{"formula": "Y8Ge5P", "sg": "I-4", "xc": "r2SCAN", "Re(ε) at 633 nm": 4.6, "ε2 at 633 nm": 15}
{"formula": "YNiP", "sg": "P63/mmc", "xc": "r2SCAN", "Tc using a Morel–Anderson pseudopotential μ* of 0.10 [K]": 0.19, "Tc using a Morel–Anderson pseudopotential μ* of 0.16 [K]": 0.00}